Computed values

PET-MAD-S 1.6 (machine-learned potential) predicts that cubic Y<sub>3</sub>InN<sub>4</sub> (space group No. 221) has a cell volume of 114.0 Å³ and a number of atoms in the cell of 8.

r2SCAN+U predicts that tetragonal KBaCo<sub>2</sub>O<sub>4</sub> (space group No. 82) has a unit cell volume of 240.0 Å³ and a number of atoms in the cell of 16.

DFT-PBEsol predicts that L10 NiFe (space group No. 123) has a conventional cell volume of 21.52 Å³ and a number of formula units Z of 1.

DFT-r2SCAN gives orthorhombic CaC (space group No. 71) a unit cell volume (8 atoms) of 139.2 Å³.

PET-OMat-S (machine-learned potential) gives triclinic In<sub>5</sub>SnSb<sub>2</sub>AsTe (space group No. 1) a cell volume V (10 atoms) of 356.4 Å³.

DFT-r2SCAN gives Ga2Al3BAs6 (space group Cm) a unit cell volume of 510.0 Å³ and a number of formula units Z of 2.

DFT-HSE06 gives trigonal In<sub>3</sub>Al<sub>3</sub>NP<sub>5</sub> (space group No. 156) a unit cell volume of 254.5 Å³ and a number of atoms in the cell of 12.

DFT-PBEsol gives tetragonal Ta<sub>3</sub>Tl (space group No. 123) a unit cell volume of 74.43 Å³, a number of formula units Z of 1 and a volume per atom of 18.61 Å³.

r2SCANh predicts that zinc-blende GaAs (space group No. 216) has a volume of the conventional unit cell of 180.8 Å³, a number of formula units Z of 4 and a volume per atom of 22.60 Å³.

DFT-r2SCAN predicts that Zr7MnCo12ZnInSn6 (space group F-43m) has a unit cell volume of 1824 Å³ and a number of formula units Z of 4.

DFT-PBE gives monoclinic Hf<sub>2</sub>TaNbC<sub>4</sub> (space group No. 12) a volume of the unit cell (32 atoms) of 379.1 Å³ and a volume per atom of 11.85 Å³.

DFT-HSE06 predicts that trigonal Hf<sub>3</sub>ZrBi<sub>2</sub>As<sub>2</sub> (space group No. 156) has a conventional cell volume of 179.2 Å³, a number of formula units Z of 1 and a volume per atom of 22.40 Å³.

PET-OMat-S (machine-learned potential) gives Nb2Ag (space group I4/mcm) a unit cell volume of 222.6 Å³ and a number of formula units Z of 4.

r2SCAN+U predicts that monoclinic NaFe(SO<sub>4</sub>)F (space group No. 15) has a unit cell volume of 382.7 Å³ and a number of atoms in the cell of 32.

DFT-PBEsol predicts that tetragonal La<sub>2</sub>Ni<sub>3</sub>MnGe<sub>4</sub> (space group No. 115) has a unit cell volume of 169.4 Å³ and a number of atoms in the cell of 10.

DFT-r2SCAN gives monoclinic Ta<sub>5</sub>W (space group No. 12) a unit cell volume (12 atoms) of 211.8 Å³.

DFT-r2SCAN gives orthorhombic Cd<sub>8</sub>S<sub>3</sub>O<sub>2</sub>SeTe<sub>2</sub> (space group No. 25) a unit cell volume of 405.9 Å³, a number of atoms in the cell of 16 and a volume per atom of 25.37 Å³.

DFT-r2SCAN gives Ni4FeS4 (space group I-42m) a volume of the conventional unit cell (Z = 2) of 268.9 Å³.

HSE06+D3 predicts that fcc Xe (space group No. 225) has a unit cell volume (4 atoms) of 288.0 Å³ and a volume per atom of 71.99 Å³.

DFT (LDA) gives monoclinic Ge<sub>2</sub>ZnO<sub>3</sub> (space group No. 12) a unit cell volume of 315.8 Å³, a number of formula units Z of 4 and a volume per atom of 13.16 Å³.

DFT-PBEsol gives orthorhombic TaCo (space group No. 63) a unit-cell volume of 328.6 Å³ and a number of formula units Z of 12.

DFT-r2SCAN predicts that cubic WMo<sub>3</sub> (space group No. 225) has a unit-cell volume of 251.2 Å³ and a number of formula units Z of 4.

DFT-PBEsol predicts that hexagonal MgNb<sub>2</sub>B<sub>6</sub> (space group No. 191) has a volume of the conventional unit cell (Z = 1) of 81.51 Å³ and a volume per atom of 9.057 Å³.

SOGGA11 predicts that rock-salt YTe has a cell volume of 234.4 Å³, a number of formula units Z of 4 and a volume per atom of 29.30 Å³.